First-principles data

Crystal	Symmetry	System	Method	Remark	Result
NbTiHfN$_{3}$	P3m1	(11$\bar{2}$0) surface plane, 7.7 Å film	DFT-r2SCAN	-	mean nearest-neighbor separation 2.051 Å; slab thickness d between the centres of the outermost atoms 6.285 Å; shortest interatomic distance d$_{min}$ 1.964 Å
Nb$_{2}$Mg$_{3}$O$_{8}$	C2/m	-3% uniaxial strain along [100], other dimensions held	DFT-r2SCAN	-	mean nearest-neighbor separation 1.893 Å; minimum first-shell distance around Mg 2.040 Å; longest Mg–neighbour distance in the first coordination sphere 2.077 Å
VFeNi2	P4/mmm	+1% biaxial strain in the (001) plane, other dimensions held	DFT-PBEsol	doubtful	mean nearest-neighbor separation 2.466 Å; minimum first-shell distance around V 2.466 Å; longest V–neighbour distance in the first coordination sphere 2.524 Å
Ni$_{4}$Co$_{3}$Fe	Immm	on the lattice of FePt3Ni4	DFT-r2SCAN	-	mean nearest-neighbor separation 2.568 Å; avg. NN distance at the Co site (12 neighbors) 2.627 Å
RhIrGe$_{4}$	I4$_{1}$/amd	(1 1 0) surface plane, 8.3 Å film	DFT-r2SCAN	-	mean nearest-neighbor separation 2.501 Å; slab thickness d between the centres of the outermost atoms 6.303 Å; shortest interatomic distance d$_{min}$ 2.479 Å
SnCuS$_{3}$	R$\bar{3}$	-2.25% uniaxial strain along [0001], other dimensions held	r2SCAN+D3(BJ)	-	mean nearest-neighbor separation 2.254 Å; minimum first-shell distance around Sn 2.553 Å; longest Sn–neighbour distance in the first coordination sphere 2.559 Å
K$_{3}$TeO$_{3}$F$_{3}$	R3	+3% biaxial strain in the (0001) plane, other dimensions held	DFT-HSE06	-	mean nearest-neighbor separation 2.173 Å; minimum first-shell distance around F 2.022 Å; longest F–neighbour distance in the first coordination sphere 2.022 Å
BiIn$_{2}$Sr	Pmmn	(1 0 0) surface plane, 9.7 Å film	DFT-r2SCAN	-	mean nearest-neighbor separation 3.152 Å; slab thickness d between the centres of the outermost atoms 7.455 Å; shortest interatomic distance d$_{min}$ 3.003 Å